Compound & Space group & System & Theory & Remark & Result \\
\hline
MgAg2In intermetallic & Fm-3m, No. 225 & - & r²SCAN & - & silver 4d density of states at the Fermi energy per eV per silver atom 0.031; indium 5s density of states at the Fermi energy per eV per indium atom 0.059; indium 5p density of states at the Fermi energy per eV per indium atom 0.43 \\
sodium manganese phosphide NaMnP & P4/nmm, No. 129 & 600 K & r²SCAN & - & median heat-carrier speed in the most thermally conductive direction 2.4 km/s; median τ of heat-carrying phonons along the κ_max direction 3.9 ps \\
palladium silver boride Pd4AgB & Immm, No. 71 & - & r²SCAN & - & calculated E_gap 0.0 eV \\
Rh2GaSn & P4/mmm & - & r²SCAN & - & plasma frequency 4.59 eV; RMS Fermi velocity 6.01 ×10⁵ m/s; product of resistivity and mean free path 15.8 ×10⁻¹⁶ Ω m²; ωp,min 3.80 eV; largest principal value of ωp 5.85 eV; resistivity–mean free path product along the best axis 10.2 ×10⁻¹⁶ Ω m² \\
tetragonal Pt2Si & - & Si 2p core level, reference: silicon, in space group 227 & r²SCAN & - & binding energy relative to the Fermi level 100.28 eV; core-level binding energy shift 1.49 eV; initial-state shift 1.60 eV; final-state screening contribution to the chemical shift -0.11 eV \\
Zn2Te3O8(111) surface & C2/c, No. 15 & top layer Te, then ZnO3 & r²SCAN & - & outward displacement of the outermost Te atoms relative to the slab centre 0.00 Å \\
chromium rhodium nitride Cr2RhN & P-6m2, No. 187 & - & r²SCAN & - & density of states at the Fermi energy 0.66 per eV per atom \\
cubic La2Hf2O7(110)/fcc Rh(110) stack & - & - & r²SCAN+rVV10 & an idealized interface; this method failed its lab check & high-frequency (clamped-ion) inverse interface capacitance 3.9 m²/F; interface contribution to EOT (frozen ions) 1.3 Å \\